DFT results

Compound & Symmetry & System & Theory & Result \\
\hline
hexagonal CaPd$_{6}$As$_{4}$ & P-6m2 & - & r2SCAN & formation energy -0.56 eV per atom \\
SrTiTeO6 & P-31c & at 300 K & r2SCAN & phonon thermal conductivity (κ$_{ph}$) 5.8 W m-1 K-1; monoisotopic lattice thermal conductivity 5.9 W m-1 K-1; polycrystalline lattice thermal conductivity (100 nm grain size) 4.2 W m-1 K-1; thermal diffusivity due to phonons 2.6 mm²/s; volumetric specific heat at constant volume 2.20 MJ/(m³ K); heat-capacity-weighted mean anharmonic linewidth relative to frequency (%) 1.8 \\
Cu2MnGeTe4 & I-42m & - & r²SCAN+rVV10 & phonon free energy at 50 K 23 meV atom⁻¹; phonon free energy at 100 K 17 meV atom⁻¹; phonon free energy at 200 K -9 meV atom⁻¹; phonon free energy at 298 K -46 meV atom⁻¹; phonon free energy at 600 K -203 meV atom⁻¹; phonon free energy at 1000 K -472 meV atom⁻¹ \\
rhombohedral C$_{4}$Br$_{6}$ & R-3m & under 4.5 GPa pressure & HSE06+BSE & binding energy of the first direct exciton 0.934 eV; refractive index at λ = 589 nm from the Bethe–Salpeter equation 2.164 \\
MgZnSe2 & Pna21 & interstitial Se, in the growth that favours it most & r²SCAN+rVV10 with HSE06 band edges & defect formation energy at the valence band maximum (q = +3) 1.46 eV; defect formation energy at the valence band maximum (q = +2) 1.02 eV; defect formation energy at the valence band maximum (q = +1) 1.12 eV; defect formation energy at the valence band maximum (q = 0) 1.72 eV; defect formation energy at the valence band maximum (q = -1) 4.58 eV; defect formation energy at the valence band maximum (q = -2) 7.05 eV \\
rhombohedral Mg$_{3}$Ni$_{5}$O$_{8}$ & R-3m & - & r²SCAN+U & V/N 9.2 Å3/atom \\
orthorhombic Ca$_{5}$Rh$_{2}$Ag$_{2}$ & Cmce & - & r2SCAN & theoretical VBM–CBM gap 0.00 eV \\
orthorhombic Hf$_{2}$ZrGa$_{3}$Al$_{6}$ & Fmmm & under 6 GPa pressure & r2SCAN & minimum optical phonon frequency ω$_{min}$ at the Γ point (imaginary modes negative) 76.81 1/cm \\
orthorhombic Sr$_{2}$LaAu$_{3}$ & Cmmm & - & r2SCAN & mean Bader charge on strontium atoms 1.35 e; mean Bader charge on lanthanum atoms 1.51 e; mean Bader charge on gold atoms -1.41 e \\
tetragonal W$_{3}$Al$_{4}$ & I4/mmm & with the lattice vectors of W$_{3}$Si$_{4}$ & PBEsol & minimum optical phonon frequency ω$_{min}$ at the Γ point (imaginary modes negative) 90.88 1/cm \\
ThNi2RuBe2 & Cmmm & (021) surface, no spin & r2SCAN & specific surface energy 2.17 J/m² \\
monoclinic gallium selenide & C2/m & - & r²SCAN+rVV10 & Ga RMS displacement per axis at 298 K 0.113 angstrom; Se RMS displacement per axis at 298 K 0.110 angstrom \\